DFT results

[r²SCAN+rVV10] amorphous In64Sn24Ga12 oxide (remark: a learned potential made the glass): mean Born charge (Ga) = 2.94 e, mean Born charge (In) = 3.30 e, mean Born charge (O) = -2.11 e, mean Born charge (Sn) = 4.01 e
[r²SCAN+rVV10] amorphous 58SiO2-35SrO-7BaO (mol%) (remark: a learned potential made the glass): mean Born charge (Ba) = 2.59 e, mean Born charge (O) = -1.76 e, mean Born charge (Si) = 3.01 e, mean Born charge (Sr) = 2.41 e
[r²SCAN+rVV10] a-Si0.94B0.06O1.09N0.587 (remark: a learned potential made the glass; the cells have voids): mean Born charge (B) = 2.03 e, mean Born charge (N) = -2.08 e, mean Born charge (O) = -1.76 e, mean Born charge (Si) = 3.20 e
[r²SCAN+rVV10] amorphous 37Ta2O5-50.7MgO-12.3HfO2 (mol%) (remark: a learned potential made the glass): mean Born charge (Hf) = 4.92 e, mean Born charge (Mg) = 2.30 e, mean Born charge (O) = -2.29 e, mean Born charge (Ta) = 5.67 e
[r²SCAN+rVV10] a-Si0.62Al0.27Ca0.11O0.933N0.548 (remark: a learned potential made the glass): mean Born charge (Al) = 2.74 e, mean Born charge (Ca) = 2.44 e, mean Born charge (N) = -2.21 e, mean Born charge (O) = -1.89 e, mean Born charge (Si) = 3.16 e
[r²SCAN+rVV10] amorphous Si55Al45 oxide (remark: a learned potential made the glass): mean Born charge (Al) = 2.72 e, mean Born charge (O) = -1.68 e, mean Born charge (Si) = 3.19 e